Compound & Space group & Case & Functional & Remark & Result \\
\hline
ScCu2F8 & C2/m, No. 12 & - & r2SCAN & - & energy above hull 44 meV/atom; cohesive energy 4.32 eV/atom; states at Fermi level 0.09 per eV per atom; unenhanced Sommerfeld coefficient 2.3 mJ/(mol K²); density 4.13 g/cm³ \\
Sn4Ni2Co(110) surface & C2/m, No. 12 & d_slab = 7.6 Å & PBEsol+DMFT & - & electronic heat capacity coefficient γ 18.536 mJ/(mol K²) \\
SrCr2C2 & I4/mmm & - & PBEsol+DMFT & - & electronic heat capacity coefficient γ 20.695 mJ/(mol K²) \\
WPtVMoSe8 & P2, No. 3 & - & PBEsol+DMFT & - & electronic heat capacity coefficient γ 14.41 mJ/(mol K²) \\
InKCs2Cl5 & Cmc2_1, No. 36 & - & r2SCAN+rVV10 & - & energy above hull 98 meV/atom; cohesive energy 3.25 eV/atom; states at Fermi level 0.07 per eV per atom; unenhanced Sommerfeld coefficient 1.53 mJ/(mol K²); density 3.36 g/cm³ \\
GaCl2 & Pnna, No. 52 & - & r2SCAN+rVV10 & - & vibrational entropy (50 K) 1.02 k_B per atom; vibrational entropy (100 K) 2.25 k_B per atom; vibrational entropy (200 K) 3.90 k_B per atom; vibrational entropy (298 K) 4.99 k_B per atom; vibrational entropy (600 K) 7.01 k_B per atom; vibrational entropy (1000 K) 8.53 k_B per atom \\
ZrAu4In & Cmmm & - & r2SCAN & - & energy above hull 11 meV/atom; cohesive energy 4.08 eV/atom; states at Fermi level 0.18 per eV per atom; unenhanced Sommerfeld coefficient 2.58 mJ/(mol K²); density 14.74 g/cm³; formation energy with spin-orbit coupling -0.467 eV/atom \\
Fe2CaB2 & I4/mmm, No. 139 & external pressure of 2 GPa & PBEsol+DMFT & - & electronic heat capacity coefficient γ 26.310 mJ/(mol K²) \\
Cr6ScGe6 & Amm2, No. 38 & - & r2SCAN & - & electrons part of heat capacity 4 J/(mol K) \\
ordered WVSTe2.5Se0.5 & Cm, No. 8 & - & PBEsol+DMFT & - & electronic heat capacity coefficient γ 9.372 mJ/(mol K²) \\
Ba4GdTc3O12 & C2/m & - & r2SCAN & - & energy above hull 24 meV/atom; cohesive energy 5.86 eV/atom; states at Fermi level 0.20 per eV per atom; unenhanced Sommerfeld coefficient 9.6 mJ/(mol K²); density 6.62 g/cm³ \\
amorphous Fe67Co18B8P7 & - & - & r2SCAN & a learned potential made the glass & vibrational entropy at 300 K 3.32 k_B per atom; zero-point energy 42.7 meV/atom \\
SnZn2AuBa & I4mm, No. 107 & - & r2SCAN & - & energy above hull 29 meV/atom; cohesive energy 2.84 eV/atom; states at Fermi level 0.36 per eV per atom; unenhanced Sommerfeld coefficient 4.30 mJ/(mol K²); density 8.04 g/cm³; formation energy with spin-orbit coupling -0.507 eV/atom \\
Pd6SrGe4 & P-6m2, No. 187 & - & r2SCAN & - & energy above hull 0.0 meV/atom; cohesive energy 4.43 eV/atom; states at Fermi level 0.33 per eV per atom; unenhanced Sommerfeld coefficient 8.6 mJ/(mol K²); density 9.14 g/cm³ \\
half-Heusler TiRhSb & F-43m & - & r2SCAN & - & vibrational entropy (50 K) 6.6 J/(mol K); vibrational entropy (100 K) 26.4 J/(mol K); vibrational entropy (200 K) 64.5 J/(mol K); vibrational entropy (298 K) 91.2 J/(mol K); vibrational entropy (600 K) 141.6 J/(mol K); vibrational entropy (1000 K) 179.4 J/(mol K) \\
Bi2Y3S & P-3m1, No. 164 & - & r2SCAN+rVV10 & - & energy above hull 68 meV/atom; cohesive energy 5.00 eV/atom; states at Fermi level 0.30 per eV per atom; unenhanced Sommerfeld coefficient 4.20 mJ/(mol K²); density 7.22 g/cm³; formation energy with spin-orbit coupling -1.449 eV/atom \\
Sn2AuPd3Sb6 & R-3, No. 148 & - & r2SCAN & - & energy above hull 45 meV/atom; cohesive energy 3.37 eV/atom; states at Fermi level 0.53 per eV per atom; unenhanced Sommerfeld coefficient 14.9 mJ/(mol K²); density 8.65 g/cm³; formation energy with spin-orbit coupling -0.244 eV/atom \\
AgLa6Se5 & C2/m, No. 12 & - & r2SCAN+rVV10 & - & energy above hull 23 meV/atom; cohesive energy 5.42 eV/atom; states at Fermi level 0.58 per eV per atom; unenhanced Sommerfeld coefficient 16.4 mJ/(mol K²); density 6.48 g/cm³ \\
TiNb2Co4Ag & C2/m & - & PBEsol+DMFT & - & electronic heat capacity coefficient γ 38.280 mJ/(mol K²) \\
Ir3NbTi4 & Pmmm, No. 47 & - & r2SCAN & - & energy above hull 20 meV/atom; cohesive energy 6.60 eV/atom; states at Fermi level 0.59 per eV per atom; unenhanced Sommerfeld coefficient 11.12 mJ/(mol K²); density 11.72 g/cm³; formation energy with spin-orbit coupling -0.779 eV/atom \\
AgPd5Ge & P4/mmm, No. 123 & - & r2SCAN & - & energy above hull 27 meV/atom; cohesive energy 4.15 eV/atom; states at Fermi level 0.36 per eV per atom; unenhanced Sommerfeld coefficient 5.88 mJ/(mol K²); density 10.65 g/cm³ \\
Y2BaO4 & Pnma, No. 62 & - & r2SCAN & - & vibrational entropy (50 K) 11.2 J/(mol K); vibrational entropy (100 K) 43.4 J/(mol K); vibrational entropy (200 K) 111.3 J/(mol K); vibrational entropy (298 K) 165.9 J/(mol K); vibrational entropy (600 K) 277.2 J/(mol K); vibrational entropy (1000 K) 364.0 J/(mol K) \\
InPd2RhBa8 & P2/m, No. 10 & - & r2SCAN & - & energy above hull 68 meV/atom; cohesive energy 3.03 eV/atom; states at Fermi level 0.56 per eV per atom; unenhanced Sommerfeld coefficient 16.0 mJ/(mol K²); density 4.49 g/cm³ \\
CuAl2-type NiTa2 & I4/mcm, No. 140 & cell parameters taken from Ta2Si & PBEsol+DMFT & - & electronic heat capacity coefficient γ 8.268 mJ/(mol K²) \\